Co1 Cu3 Sc4 [No. 123] by r2SCAN+rVV10 => cell volume V (Z = 1) 131.7 Å³, volume per atom 16.46 Å³
CuGaSn [I4mm] by PET-OMat-S (machine-learned potential) => cell volume V (Z = 2) 113.4 Å³
CdBe4Te5 [I-4] by r2SCAN+rVV10 => cell volume V 491.0 Å³, number of atoms in the cell 20, volume per atom 24.55 Å³
Ca1 Ga1 H1 Si1 [No. 156] by DFT-PBEsol => cell volume V 65.66 Å³, number of formula units Z 1